rhombohedral Bi (R-3m, #166) was studied in r2SCAN+rVV10, where its computed bandgap energy equals 0.00 eV. Experimentally, it has a smallest direct gap of 0.01 eV (0 K, L-point gap of a semimetal, indirect band overlap).
Within DFT (r2SCAN), orthorhombic Co6FeMn (Amm2, #38) is found to have a net magnetization of 2.21 μB/atom.
tetragonal Ga2IrTi3 (P4/mmm, #123) was studied in DFT (r2SCAN), where its ε2^inter(0.5 eV) equals 61, its ε2^inter(0.75 eV) equals 48, its ε2^inter(1 eV) equals 39, its ε2^inter(1.25 eV) equals 33, its ε2^inter(1.5 eV) equals 28 and its ε2^inter(2 eV) equals 23.
tetragonal Pt5ScSi (P4/mmm, #123) was studied in MACE-MPA-0 (machine-learned potential), where its lowest q = 0 optical phonon frequency ν_opt (minus sign if imaginary) equals 74.86 cm-1.